crystal & space group & functional & volume [Å³ per atom] \\
\hline
As$_2$CaHoNi$_2$ & P6$_3$/mmc & r2SCAN & 18.5 \\
O$_{32}$SbSr$_{16}$Zr$_7$ & P$\bar{1}$ & r2SCAN0 & 15.2 \\
Ge$_3$O$_9$Sc$_2$ & R$\bar{3}$c & HSE06 & 11.7 \\
AlO$_6$Re$_2$ & P4$_2$/mnm & r2SCAN & 10.0 \\